Calculated properties

formula	space group	functional	result
TaRu2Rh	P4/mmm	HSE06 hybrid DFT	theoretical Eg 0.00 eV
orthorhombic V-Cr-Rh-Ir compound VCrRhIr	Pmmm, no. 47	r2SCAN meta-GGA	plasma frequency ωp 4.07 eV; root mean square (RMS) electron velocity on the Fermi surface 3.72 ×10⁵ m/s; ρ0 × λ 12.0 ×10⁻¹⁶ Ω m²; minimum plasma energy ħω_p 3.82 eV; maximum plasma frequency 4.39 eV; resistivity–mean free path product along the best axis 11.1 ×10⁻¹⁶ Ω m²